## C13H10NO2P in C2
r²SCAN+rVV10 results
cell volume V: 1122 Å³
number of atoms in the cell: 108

## lithium orthogermanate in Cmcm
rigid-ion Morse (force field) results
cell volume V: 353.1 Å³
number of formula units Z: 4
volume per atom: 9.809 Å³

## Bi2OS2 in Cmcm
r²SCAN+D4 results
cell volume V: 436.4 Å³
number of atoms in the cell: 20

## BaCaLa2Rh in P4/mmm
mBEEF results
cell volume V (Z = 1): 193.1 Å³

## InGaMgSe4 in R3m
SCAN+rVV10 results
cell volume V (hexagonal axes): 533.8 Å³
number of atoms in the cell: 21
volume per atom: 25.42 Å³

## YNiAl4Si2 in R-3m
HSE06 hybrid DFT results
cell volume V (hexagonal axes, Z = 3): 433.2 Å³

## CuBi2MnO6 in C2/m
GGA-PBEsol results
remark: not the ground state
cell volume V: 238.7 Å³
number of atoms in the cell: 20

## MgSc3Pt2 in P4/mmm
SevenNet-0 (machine-learned potential) results
remark: doubtful: it relaxed to a cell whose proportions differ from the given one's by over 8%
cell volume V (6 atoms): 120.2 Å³

## Fe9S8 in Fm-3m
GGA-PBEsol results
remark: doubtful
cell volume V (Z = 4): 911.8 Å³

## SnGeO4 in P21/c
vdW-DF2 results
cell volume V: 145.9 Å³
number of formula units Z: 2

## C10Br8N2 in P21/c
DFT-LDA results
cell volume V (40 atoms): 766.5 Å³

## Ba5EuAu20Zn2 in Pmm2
PBE+U results
cell volume V: 669.2 Å³
number of atoms in the cell: 28
volume per atom: 23.90 Å³

## Cd2ZnHg5S6Se2 in P1
GGA-PBEsol results
cell volume V (16 atoms): 404.2 Å³

## Ta4V5Cr3 in P-6m2
r2SCAN meta-GGA results
cell volume V (12 atoms): 173.5 Å³

## LiGaSiTeSe3 in P1
r²SCAN+rVV10 results
cell volume V (Z = 1): 177.9 Å³

## Ti6RhIr in Pm-3
GGA-PBE results
cell volume V (Z = 1): 126.5 Å³

## Cs4BeBi2 in R-3m
GGA-PBEsol results
cell volume V (hexagonal axes, Z = 3): 1057 Å³

## TaAl2W3 in P4/mmm
DFT-LDA results
cell volume V: 91.89 Å³
number of atoms in the cell: 6

## LuNiSn4 in Cmmm
GGA-PBE results
cell volume V (24 atoms): 555.8 Å³
volume per atom: 23.16 Å³

## La2HgCuSb4 in P-4m2
GGA-PBE results
cell volume V: 213.8 Å³
number of atoms in the cell: 8

## Ba4AuZn in P4/mmm
GGA-PBEsol results
cell volume V (6 atoms): 236.9 Å³

## SrYInSnO6 in R3
r2SCAN meta-GGA results
cell volume V (hexagonal axes): 423.8 Å³
number of atoms in the cell: 30
volume per atom: 14.12 Å³

## Li6CdCl8 in Fm-3m
SevenNet-0 (machine-learned potential) results
cell volume V: 1129 Å³
number of formula units Z: 4
volume per atom: 18.82 Å³

## Nb2BAs in P63/mmc
r2SCAN meta-GGA results
cell volume V: 119.2 Å³
number of atoms in the cell: 8

## KZnAs in P213
r²SCAN+rVV10 results
cell volume V (Z = 4): 307.3 Å³
volume per atom: 25.61 Å³

## MgHfPd2 in Fm-3m
SCAN+rVV10 results
cell volume V: 263.1 Å³
number of formula units Z: 4

## Rb4K4Ag4As3P in Cm
r2SCAN meta-GGA results
cell volume V: 990.7 Å³
number of formula units Z: 2

## TaWMoC3 in P3m1
r2SCAN meta-GGA results
cell volume V: 63.72 Å³
number of formula units Z: 1

## Ti2InB6 in R-3m
HSE06 hybrid DFT results
cell volume V (hexagonal axes): 249.8 Å³
number of atoms in the cell: 27

## La2NAs in P4/mmm
GGA-PBEsol results
cell volume V (4 atoms): 95.13 Å³

## BaRhAs2 in R-3m
r2SCAN meta-GGA results
cell volume V (hexagonal axes, 12 atoms): 273.1 Å³

## cadmium tetraphosphide in P21/c
vdW-DF-cx results
cell volume V: 202.4 Å³
number of atoms in the cell: 10
volume per atom: 20.24 Å³